Task: estimate the HSE06 result for CeFeCoP₂ (I4̄m2).
Answer: cell volume V (10 atoms) 142.3 Å³

Q: What does r²SCAN give for Y₃In₅ (Cmcm)?
A: The volume of the conventional unit cell is 825.3 Å³, the number of atoms in the cell is 32 and the volume per atom is 25.79 Å³.

Q: What does GFN1-xTB (tight binding) give for ordered Ge₀.₆Si₀.₄ (I4₁/amd)?
A: The volume of the unit cell is 466.4 Å³, the number of atoms in the cell is 20 and the volume per atom is 23.32 Å³.

Q: What does r²SCAN give for Li₂Rh (R32)?
A: The unit cell volume (hexagonal axes) is 235.3 Å³ and the number of formula units Z is 6.

Task: estimate the r²SCAN result for MoFeCoPb (F4̄3m).
Answer: volume of the unit cell (Z = 4) 235.4 Å³ and volume per atom 14.71 Å³

Q: What does PET-OMat-S (machine-learned potential) give for ScNi (Pm-3m)?
A: The volume of the unit cell is 31.69 Å³ and the number of formula units Z is 1.

Task: estimate the r²SCAN result for α-CaF₂.
Answer: cell volume V 160.9 Å³ and number of formula units Z 4

Task: estimate the GGA-PBEsol result for rutile NiF2 (P42/mnm).
Answer: unit cell volume 65.43 Å³, number of formula units Z 2 and volume per atom 10.90 Å³